Calculated properties

Compound, Symmetry, Theory, Result, lab value
MgO4Zn3, P-43m, DFT (PBE), atomic volume 12 A^3/atom, -
La2Na2Se5Sn, C2/m, r2SCAN+rVV10, atomic volume 28 A^3/atom, -
Pd2Si2Sr, I4/mmm, DFT (r2SCAN), flat-surface solar absorptance 36 %; Q_LSP (−ε′/ε″) at 800 nm 1.01; R(800 nm) 70 %; visible light transmittance of a film 10 nm thick 51 %; polarization contrast in reflectance at 800 nm 12 points; intermediate principal plasma energy normalized to the largest 0.94, -
cubic CsF3Mn, Pm-3m, "r2SCAN+U fit to orders, Monte Carlo", Néel temperature TN from a fit to the energies of magnetic orderings 56 K, CsF3Mn (P63/mmc): Néel temperature 53.5 K (initial magnetic susceptibility)